Simulation summary

BiAm3O3 (C2/m); r2SCAN meta-GGA; on-site magnetic moment m_Bi: -0.24 μ_B
Cu3GeBr2F6 (C2/m, #12); r2SCAN+U; on-site magnetic moment m_Br: 0.06 μ_B
uranium tin selenide USn2Se4 (Pbam, #55); r2SCAN+rVV10; on-site magnetic moment m_U: 2.00 μ_B
potassium uranium selenide KU2Se6 (Immm, #71); r2SCAN+rVV10; on-site magnetic moment m_U: 2.01 μ_B
CaCr(PO4)2 (P-3, #147); r2SCAN+U; on-site magnetic moment m_Cr: 1.77 μ_B
Y6TiBi2 (P-62m); r2SCAN+rVV10; on-site magnetic moment m_Ti: 1.44 μ_B
rubidium bismuth nickel bromide RbBiNiBr6 (P312, #149); r2SCAN+U+rVV10; on-site magnetic moment m_Ni: 1.66 μ_B; on-site magnetic moment m_Br: 0.04 μ_B
Zr-Fe-Zn compound Zr3FeZn2 (Cmmm, #65); r2SCAN meta-GGA; on-site magnetic moment m_Fe: 1.89 μ_B
V-Ni-Rh compound VNi6Rh2 (C2/m, #12); r2SCAN meta-GGA; on-site magnetic moment m_V: -0.56 μ_B; on-site magnetic moment m_Rh: 0.36 μ_B
Ba4CuSb3O12 (Im-3m, #229); r2SCAN meta-GGA; on-site magnetic moment m_Cu: 0.10 μ_B
ZnNiMoO(PO4)2 (Pnma, #62); r2SCAN+U; on-site magnetic moment m_Ni: 1.70 μ_B; on-site magnetic moment m_Mo: -1.03 μ_B
scandium iron telluride Sc6FeTe2 (P-62m, #189); r2SCAN meta-GGA; on-site magnetic moment m_Fe: 2.39 μ_B
cesium lanthanum cobalt chloride CsLaCoCl6 (C2, #5); r2SCAN+U+rVV10; on-site magnetic moment m_Co: 2.69 μ_B
Fe-Ni-Pd compound FeNi5Pd2 (I4/mmm, #139); r2SCAN meta-GGA; on-site magnetic moment m_Fe: 3.17 μ_B; on-site magnetic moment m_Pd: 0.21 μ_B
Cr-Ni-Pt compound Cr2NiPt5 (Pbam, #55); r2SCAN meta-GGA; on-site magnetic moment m_Cr: 3.05 μ_B; on-site magnetic moment m_Ni: -0.99 μ_B
rubidium sodium zinc fluoride Rb3NaZn2F9 (P-3m1, #164); r2SCAN meta-GGA; on-site magnetic moment m_Zn: 0.16 μ_B
Nb-Co-Ga compound NbCo4Ga3 (R-3m, #166); r2SCAN meta-GGA; on-site magnetic moment m_Nb: -0.11 μ_B
cesium rubidium plutonium bromide CsRb2PuBr5 (Immm, #71); r2SCAN+rVV10; on-site magnetic moment m_Pu: 5.39 μ_B
cobalt manganese sulfide Co4MnS8 (C2/m, #12); r2SCAN meta-GGA; on-site magnetic moment m_Mn: 3.46 μ_B
thallium neptunium titanium sulfide Tl3Np2TiS6 (C2/m, #12); r2SCAN meta-GGA; on-site magnetic moment m_Np: 3.60 μ_B; on-site magnetic moment m_Ti: 0.90 μ_B
silver vanadium sulfide AgV2S4 (C2/m, #12); r2SCAN meta-GGA; on-site magnetic moment m_V: 1.42 μ_B
CrVF6 (R-3); r2SCAN+U; on-site magnetic moment m_Cr: 2.44 μ_B; on-site magnetic moment m_V: 1.55 μ_B
Sc-Ni compound Sc2Ni17 (R-3m, #166); r2SCAN meta-GGA; on-site magnetic moment m_Sc: -0.14 μ_B
nickel iridium oxide NiIr3O6 (P2/m, #10); r2SCAN meta-GGA; on-site magnetic moment m_Ni: 1.57 μ_B